* W<sub>4</sub>CrFePtCu [P4/nmm]: r2SCAN cell volume V 466.9 Å³, number of atoms in the cell 32
* NiSbTe [P2<sub>1</sub>/c]: r2SCAN cell volume V (12 atoms) 264.5 Å³
* Zr<sub>2</sub>Co<sub>2</sub>BiSb [R3m]: PBE cell volume V (hexagonal axes, Z = 3) 350.6 Å³
* CaZnSi<sub>3</sub>O<sub>8</sub> [P-1]: r2SCAN cell volume V (26 atoms) 337.7 Å³
* NaGaSe<sub>2</sub> [Ibam]: r²SCAN+D3(BJ) cell volume V 357.9 Å³, number of atoms in the cell 16
* Fe<sub>3</sub>Co<sub>2</sub> [Fmmm]: EAM (force field) cell volume V (Z = 4) 228.5 Å³
* La<sub>2</sub>Pt<sub>2</sub>SiGe<sub>3</sub> [Amm2]: PET-OMat-S (machine-learned potential) cell volume V 337.6 Å³, number of formula units Z 2
* nitrosyl bromide (NOBr) [Pnma]: r²SCAN+D4 cell volume V (12 atoms) 270.2 Å³, volume per atom 22.52 Å³
* TiPd<sub>2</sub>O<sub>6</sub> [P-31m]: PBEsol cell volume V (9 atoms) 92.78 Å³
* YAl<sub>7</sub>N<sub>8</sub> [Cm]: HSE06 cell volume V 359.7 Å³, number of formula units Z 2, volume per atom 11.24 Å³
* MgScPtCu [F-43m]: PBEsol cell volume V 256.8 Å³, number of atoms in the cell 16, volume per atom 16.05 Å³
* Rh<sub>4</sub>ZnGa<sub>3</sub> [Pmmm]: r2SCAN cell volume V 107.4 Å³, number of formula units Z 1
* calcium titanium silicate (CaTiSiO<sub>5</sub>) [C2/c]: r²SCAN+rVV10 cell volume V 364.5 Å³, number of atoms in the cell 32
* NbV<sub>2</sub>O<sub>6</sub> [P4<sub>2</sub>/mnm]: r2SCAN cell volume V 189.4 Å³, number of atoms in the cell 18
* chalcopyrite ZnSnAs2 [I-42d]: r2SCAN cell volume V (Z = 4) 404.7 Å³, volume per atom 25.29 Å³
* WC-type zirconium monosulfide [P-6m2]: LDA cell volume V 34.08 Å³, number of formula units Z 1, volume per atom 17.04 Å³